Calculated properties

Within N12, indium monoselenide (InSe) in I4/mcm, tetragonal is found to have a unit cell volume (Z = 8) of 436.3 Å³.